Q: What does PET-OMat-S (machine-learned potential) give for ZrTe [P-6m2]?
A: The volume of the conventional unit cell is 48.50 Å³ and the number of atoms in the cell is 2.

Task: estimate the r²SCAN+D3(BJ) result for Pt3TeS5 [Cm].
Answer: cell volume (18 atoms) 357.0 Å³ and volume per atom 19.83 Å³

Task: estimate the r²SCAN+rVV10 result for FeTa2S6 [C2/m].
Answer: conventional cell volume (18 atoms) 346.1 Å³

Q: What does PET-OMat-S+D3(BJ) (machine-learned potential) give for SnHfS4 [P3m1]?
A: The volume of the unit cell is 266.9 Å³ and the number of atoms in the cell is 12.

Task: estimate the r²SCAN+D4 result for Zr3Bi2P2 [R-3m].
Answer: unit cell volume (hexagonal axes, Z = 3) 495.0 Å³ and volume per atom 23.57 Å³

Q: What does r²SCAN+U+rVV10 give for K2HgMnCl6 [P-1]?
A: The unit-cell volume (Z = 1) is 258.4 Å³ and the volume per atom is 25.84 Å³.

Task: estimate the hybrid DFT (HSE06) result for RbKNaSb [P6_3mc].
Answer: volume of the conventional unit cell (8 atoms) 318.7 Å³

Task: estimate the DFT (LDA) result for ordered WS1.5Se0.5 [Cm].
Answer: conventional cell volume 211.4 Å³, number of atoms in the cell 12 and volume per atom 17.62 Å³

Task: estimate the HISS result for AlSb [P4_2/mnm].
Answer: cell volume 244.2 Å³ and number of formula units Z 4

Q: What does r²SCAN+U give for CoVO3(PO4) [P2_1]?
A: The unit cell volume is 254.0 Å³, the number of formula units Z is 2 and the volume per atom is 12.70 Å³.

Task: estimate the r²SCAN+rVV10 result for PbSnS2 [P2_1/m].
Answer: cell volume 202.7 Å³ and number of atoms in the cell 8

Q: What does DFT (r2SCAN) give for Hf3BN5 [Pnma]?
A: The unit cell volume (Z = 4) is 409.7 Å³ and the volume per atom is 11.38 Å³.

Q: What does SevenNet-0 (machine-learned potential) give for Ba2LaTaO6 [Pmm2]?
A: The volume of the unit cell is 186.7 Å³, the number of atoms in the cell is 10 and the volume per atom is 18.67 Å³.

Q: What does GFN1-xTB (tight binding) give for HfZrTi2S8 [Pm] (remark: doubtful: it relaxed to a cell whose proportions differ from the given one's by over 8%)?
A: The unit cell volume (12 atoms) is 223.6 Å³ and the volume per atom is 18.63 Å³.

Q: What does r²SCAN+rVV10 give for Ir7As5Te3Se8 [R3]?
A: The unit cell volume (hexagonal axes, 69 atoms) is 1334 Å³ and the volume per atom is 19.34 Å³.

Task: estimate the PET-OMAD-S (machine-learned potential) result for PdCu4Bi [F-43m].
Answer: unit-cell volume 340.1 Å³, number of atoms in the cell 24 and volume per atom 14.17 Å³